Task: estimate the r2SCAN+U result for Ca5CoO6 (C2/m).
Answer: vibrational entropy (50 K) 8 J/(mol K), vibrational entropy (100 K) 49 J/(mol K), vibrational entropy (200 K) 158 J/(mol K), vibrational entropy (298 K) 250 J/(mol K), vibrational entropy (600 K) 440 J/(mol K) and vibrational entropy (1000 K) 588 J/(mol K)

Task: estimate the DFT (r2SCAN) result for In2SnSiP4 (Fmm2).
Answer: vibrational entropy (50 K) 33.6 J/(mol K), vibrational entropy (100 K) 87.2 J/(mol K), vibrational entropy (200 K) 178.4 J/(mol K), vibrational entropy (298 K) 245.6 J/(mol K), vibrational entropy (600 K) 376.0 J/(mol K) and vibrational entropy (1000 K) 476.0 J/(mol K)